We ran optB86b-vdW on FeSi2 in Cmce and found that its total magnetic moment is 0.00 μB/formula unit.
When HfTa3SiB3O16 in P-4m2 is calculated with DFT-r2SCAN, the total magnetic moment is 0.00 μB/formula unit.
We ran DFT-r2SCAN on CsHg8 in I4/mmm and found that its total magnetic moment is 0.00 μB/formula unit.
When AgInS8Sc4 in F-43m is calculated with DFT-r2SCAN, the total magnetic moment is 0.00 μB/formula unit.
We ran r2SCAN+D4 on Te2Se in P63mc and found that its total magnetic moment is 0.00 μB/formula unit.
We ran r2SCAN+SOC on MgNV3 in Pm-3m (remark: another spin order may be lower) and found that its total magnetic moment is 2.54 μB/formula unit.
We ran DFT-HSE06 on ILuO4Y2 in C2/m and found that its total magnetic moment is 0.00 μB/formula unit.
When Li2MnO6Te in C2 is calculated with DFT-PBEsol (remark: another spin order may be lower), the total magnetic moment is 3.0 μB/formula unit.
When Mo2O6Sc in P42/mnm is calculated with DFT-r2SCAN, the total magnetic moment is 3.00 μB/formula unit.
We ran r2SCAN+rVV10 on CuF5Mg3Sb in Pmn21 and found that its total magnetic moment is 0.00 μB/formula unit.
When Pt4Sn6Sb3Te3 in R3 is calculated with DFT-r2SCAN, the total magnetic moment is 0.00 μB/formula unit.
We ran r2SCAN+U on LiNbO3-type FeO3Sc in R3c and found that its total magnetic moment is 0.00 μB/formula unit.